Simulation summary

PBEsol gives rhombohedral SbAgSe2 in R-3m a unit cell volume (hexagonal axes, 12 atoms) of 273.5 Å³.

SevenNet-l3i5 (machine-learned potential) gives orthorhombic NiCoRu2 in Pmmm a unit cell volume of 49.14 Å³ and a number of formula units Z of 1.

HISS predicts that tetragonal In2SnGeN4 in I-42m has a unit cell volume of 235.6 Å³ and a number of formula units Z of 2.

r2SCAN+rVV10 predicts that monoclinic URbO3Br in P21/m has a unit cell volume of 259.4 Å³ and a number of atoms in the cell of 12.

r2SCAN+D3(BJ) predicts that triclinic GaAuBrI3 in P1 (remark: doubtful: this method may have relaxed the cell to another structure than the given one) has a unit cell volume of 228.4 Å³, a number of formula units Z of 1 and a volume per atom of 38.06 Å³.

r2SCAN predicts that CaLaGaGe in Amm2 has a unit cell volume of 211.9 Å³ and a number of formula units Z of 2.

HSE06 predicts that tetragonal SnBe2GeAs4 in I-4 has a unit cell volume of 334.6 Å³ and a number of formula units Z of 2.

PBE+U predicts that tetragonal FeCo2Cs5O6 in I-42d has a unit cell volume (56 atoms) of 1326 Å³ and a volume per atom of 23.67 Å³.

SevenNet-l3i5 (machine-learned potential) predicts that MgLaCu2 in Fm-3m has a unit cell volume of 326.9 Å³ and a number of formula units Z of 4.

PET-OMat-S (machine-learned potential) gives V4CrTe4 in I4/m a unit cell volume (Z = 2) of 366.2 Å³.

MS-PBEl gives PtPdAgAl in P4mm a unit cell volume of 60.02 Å³ and a number of formula units Z of 1.

r2SCAN gives tetragonal Ca5Si3 in I4/mcm a unit cell volume of 862.4 Å³, a number of atoms in the cell of 32 and a volume per atom of 26.95 Å³.